First-principles data

According to r2SCAN+rVV10, HfZnAl2 in P4/mmm has a bulk modulus of 118 GPa.